| Formula | Symmetry | System | Method | Workfunction [eV] |
|---|---|---|---|---|
| Ta$_3$VO$_8$ (010) surface | Cm, monoclinic | a half layer of Ta$_3$VO$_8$ termination above Ta$_3$VO$_8$ | r²SCAN | 3.65 |
| C15 LaMg2 | Fd-3m | (100) surface | r²SCAN | 3.18 |